Calculated properties

Task: estimate the HSE06@PBE result for the (110) facet of InLiO2 in #141 (7.7 Å film).
Answer: surface ionization energy 6.41 eV

Q: What does r²SCAN+U give for K2MgZnF6 in Fm-3m?
A: The density is 3.62 g/cm³.

Task: estimate the G0W0@r²SCAN result for NaCaSbTe3 in Imm2.
Answer: least direct gap by G0W0 from r2SCAN 0.47 eV and excess of the least direct gap over the band gap by G0W0 from r2SCAN 0.06 eV

Task: estimate the GW (G0W0@PBE) result for cubic perovskite CaCsF3.
Answer: theoretical band gap 10.52 eV

Task: estimate the r²SCAN+rVV10 result for Cl6Ra2Sr in #174.
Answer: density 4.76 g/cm³, energy above competing phases 24 meV/atom and cohesive energy 4.40 eV/atom

Q: What does r²SCAN+rVV10 give for ordered CsRb2Sb0.5P0.5 in #166?
A: The volume is 39.4 Å³/atom.

Task: estimate the r²SCAN with independent particles and HSE06's gap, at 589 nm result for SnF2 in P42/mnm.
Answer: birefringence at 589 nm, if that lies below the direct gap 0.030 and refractive index at 589 nm, if that lies below the direct gap 1.96

Q: What does HSE06 give for BaCuSbSe3 in #9?
A: The theoretical least direct gap is 1.63 eV and the density is 5.81 g/cm³.

Q: What does r2SCAN give for Rh2RuTa in #123?
A: The net moment is 0.00 μB/atom.

Q: What does r2SCAN give for normal spinel In2MgS4?
A: The energy of formation is -1.05 eV/atom.

Q: What does LDA give for zinc-blende LiI in F-43m?
A: The static permittivity is 4.8.
Experiment gives LiI (Fm-3m) a static permittivity of 16.85.

Q: What does PBEsol give for Ge2Na in #164?
A: The density of states within about 0.2 eV of the Fermi level is 0.453 states/eV per atom, the mean Fermi velocity is 5.094 10⁵ m/s, the shear modulus (Hill average) is 17.10 GPa, the Young's modulus (Hill average) is 43.87 GPa, the elastic constant C11 is 95.58 GPa and the elastic constant C12 is 28.03 GPa.